Simulation summary

[HSE06 hybrid DFT] Hf1 Nb2 Te6 (space group C2/m, no. 12): sizes of the largest moments within atomic spheres (Nb) = 0.54 μB
[r2SCAN + spin-orbit coupling] Fe6 Ti1 V5 (space group Cmmm, no. 65): magnetic anisotropy constant = 0.037 MJ/m³, magnetic anisotropy energy = 0.0032 meV per magnetic atom, magnetic anisotropy field = 0.28 T, magnetic hardness parameter = 0.65, bound on the energy product = 22 kJ/m³, spin magnetisation = 0.33 T
[r2SCAN+U] Cu1 Fe5 O8 (space group F-43m, no. 216) (remark: without LO-TO splitting): highest zone-center phonon frequency = 649 cm-1
[Meep, on r2SCAN] Cu4 Gd1 In1 (space group F-43m, no. 216): wire-grid extinction ratio at 365 nm = 24.8 dB, wire-grid transmittance at 365 nm = 67 %
[r2SCAN meta-GGA] NpCoBeP2 (space group I-4m2): nearest neighbours (Be–P) = 2.20 Å, nearest neighbours (Co–P) = 2.20 Å, nearest neighbours (Np–P) = 2.95 Å
[evGW0] K1 Na5 O6 (space group Amm2, no. 38): computed band gap = 6.51 eV
[r2SCAN+rVV10] HgC4N2H4Cl2 (space group Imma, no. 74): mean Bader basin volume (Hg) = 19.2 Å³, mean Bader basin volume (C) = 10.4 Å³, mean Bader basin volume (N) = 12.1 Å³, mean Bader basin volume (H) = 5.5 Å³, mean Bader basin volume (Cl) = 29.9 Å³
[r2SCAN+U] Cr1 La1 O6 Se1 (space group P-31c, no. 163), evaluated at temperature T = 300 K: lattice thermal conductivity (a) = 7.9 W/(m K), lattice thermal conductivity (b) = 7.9 W/(m K), lattice thermal conductivity (c) = 5.4 W/(m K)